Ti2AlC in #160 by r2SCAN -> distance to the convex hull 27 meV atom⁻¹, cohesive energy per atom 5.91 eV/atom, DOS at the Fermi level 0.32 per eV per atom, band-structure Sommerfeld coefficient γ_band 2.96 mJ/(mol K²), ρ_calc 4.03 g/cm3 [observed: Ti2AlC (211 MAX phase, P63/mmc): density = 4.1 g/cm³; Ti2AlC (MAX phase, P63/mmc): Sommerfeld coefficient = 4.6 mJ/(mol K²) (low-temperature heat capacity)]
Zn2GaAl8 in C2/m by r2SCAN -> distance to the convex hull 44 meV atom⁻¹, cohesive energy per atom 3.09 eV/atom, DOS at the Fermi level 0.35 per eV per atom, band-structure Sommerfeld coefficient γ_band 9.1 mJ/(mol K²), ρ_calc 3.98 g/cm3
orthorhombic silicon diarsenide (SiAs2) in #55 by r2SCAN+rVV10 -> constant-volume heat capacity at 50 K 18.3 J/(mol K), constant-volume heat capacity at 100 K 38.1 J/(mol K), constant-volume heat capacity at 200 K 58.5 J/(mol K), constant-volume heat capacity at 298 K 66.3 J/(mol K), constant-volume heat capacity at 600 K 72.6 J/(mol K), constant-volume heat capacity at 1000 K 74.1 J/(mol K)
LuCrO4 in I41/amd by PBEsol+DMFT -> Sommerfeld parameter γ 39.054 mJ/(mol K²)
PtCuAl2 in #225 by r2SCAN -> minimum optical phonon frequency ω_min at the Γ point (imaginary modes negative) 107.4 1/cm, average linear thermal expansion coefficient at 300 K 13.51 ×10⁻⁶ K⁻¹, macroscopic Grüneisen parameter at 300 K 2.506, heat capacity Cp at 300 K 94.92 J/(mol K), absolute entropy at 298.15 K 131.96 J/(mol K)
ordered Na1.5Li0.5Mo3Se4 in #2 by r2SCAN, harmonic, at constant volume -> harmonic heat capacity at 298 K by r2SCAN 207.9 J/(mol K)
SrMgGe in Pnma by PBEsol -> minimum optical phonon frequency ω_min at the Γ point (imaginary modes negative) 75.52 1/cm, average linear thermal expansion coefficient at 300 K 16.55 ×10⁻⁶ K⁻¹, macroscopic Grüneisen parameter at 300 K 1.378, heat capacity Cp at 300 K 72.84 J/(mol K), absolute entropy at 298.15 K 108.69 J/(mol K)
a-Te0.55Si0.45 by r2SCAN+rVV10 (remark: a learned potential made the glass) -> phonon entropy at 300 K 4.47 k_B per atom, zero point energy EZP 35.9 meV atom⁻¹
ScHfSb in #129 by r2SCAN, harmonic, at constant volume -> harmonic heat capacity at 298 K by r2SCAN 71.7 J/(mol K)
a-In0.77Si0.17Ge0.06Ox by r2SCAN+rVV10 (remark: a learned potential made the glass) -> phonon entropy at 300 K 2.50 k_B per atom, zero point energy EZP 69.7 meV atom⁻¹
BaGaSi in #194 by r2SCAN -> distance to the convex hull 0.0 meV atom⁻¹, cohesive energy per atom 3.74 eV/atom, DOS at the Fermi level 0.40 per eV per atom, band-structure Sommerfeld coefficient γ_band 2.85 mJ/(mol K²), ρ_calc 4.87 g/cm3
Ba7Bi2SbO2 in #139 by r2SCAN+rVV10 -> distance to the convex hull 20 meV atom⁻¹, cohesive energy per atom 4.19 eV/atom, DOS at the Fermi level 0.38 per eV per atom, band-structure Sommerfeld coefficient γ_band 10.8 mJ/(mol K²), ρ_calc 6.15 g/cm3, formation energy with SOC -1.747 eV/atom
BaCd2P2 in P-3m1 by r2SCAN+rVV10 -> vibrational entropy S_vib at T = 50 K 27.0 J/(mol K), vibrational entropy S_vib at T = 100 K 73.0 J/(mol K), vibrational entropy S_vib at T = 200 K 142.0 J/(mol K), vibrational entropy S_vib at T = 298 K 188.0 J/(mol K), vibrational entropy S_vib at T = 600 K 272.5 J/(mol K), vibrational entropy S_vib at T = 1000 K 335.5 J/(mol K)
TiW6Cr in #123 by r2SCAN -> distance to the convex hull 74 meV atom⁻¹, cohesive energy per atom 6.98 eV/atom, DOS at the Fermi level 0.38 per eV per atom, band-structure Sommerfeld coefficient γ_band 7.12 mJ/(mol K²), ρ_calc 16.3 g/cm3, formation energy with SOC 0.023 eV/atom
Rh3CuB2 in #72 by r2SCAN -> distance to the convex hull 31 meV atom⁻¹, cohesive energy per atom 5.72 eV/atom, DOS at the Fermi level 0.44 per eV per atom, band-structure Sommerfeld coefficient γ_band 6.30 mJ/(mol K²), ρ_calc 9.51 g/cm3
Hf4MnGa3 in #25 by r2SCAN -> distance to the convex hull 71 meV atom⁻¹, cohesive energy per atom 5.08 eV/atom, DOS at the Fermi level 0.59 per eV per atom, band-structure Sommerfeld coefficient γ_band 11.12 mJ/(mol K²), ρ_calc 11.04 g/cm3, formation energy with SOC -0.434 eV/atom
D022 titanium trialuminide (TiAl3) by r2SCAN -> absolute entropy at 298.15 K 87.00 J/(mol K) [observed: standard entropy = 94.56 J/(mol K) (298 K)]
MgPt6Sb in P4/mmm by r2SCAN -> distance to the convex hull 29 meV atom⁻¹, cohesive energy per atom 5.23 eV/atom, DOS at the Fermi level 0.53 per eV per atom, band-structure Sommerfeld coefficient γ_band 10.00 mJ/(mol K²), ρ_calc 17.3 g/cm3, formation energy with SOC -0.407 eV/atom
Hf4NbGe4 in #62 by r2SCAN, harmonic, at constant volume -> harmonic heat capacity at 298 K by r2SCAN 211.5 J/(mol K)
La3CoPt in P21/c by r2SCAN -> distance to the convex hull 95 meV atom⁻¹, cohesive energy per atom 4.93 eV/atom, DOS at the Fermi level 0.75 per eV per atom, band-structure Sommerfeld coefficient γ_band 8.85 mJ/(mol K²), ρ_calc 8.47 g/cm3, formation energy with SOC -0.477 eV/atom
NbAsP in #12 by PBEsol -> minimum optical phonon frequency ω_min at the Γ point (imaginary modes negative) 141.3 1/cm, average linear thermal expansion coefficient at 300 K 6.258 ×10⁻⁶ K⁻¹, macroscopic Grüneisen parameter at 300 K 1.261, heat capacity Cp at 300 K 67.29 J/(mol K), absolute entropy at 298.15 K 74.37 J/(mol K)
Y2NiZn5 in #63 by r2SCAN -> distance to the convex hull 76 meV atom⁻¹, cohesive energy per atom 2.88 eV/atom, DOS at the Fermi level 0.47 per eV per atom, band-structure Sommerfeld coefficient γ_band 8.88 mJ/(mol K²), ρ_calc 6.53 g/cm3
Gd2MoO6 in C2/c by r2SCAN+U, quasi-harmonic to first order, at constant pressure, with the electrons' part, if any -> Cp(300 K) from r2SCAN+U 176.4 J/(mol K)
Rb2UTa3O12 in R-3m by r2SCAN -> distance to the convex hull 65 meV atom⁻¹, cohesive energy per atom 6.50 eV/atom, DOS at the Fermi level 0.36 per eV per atom, band-structure Sommerfeld coefficient γ_band 15.3 mJ/(mol K²), ρ_calc 6.31 g/cm3, formation energy with SOC -2.909 eV/atom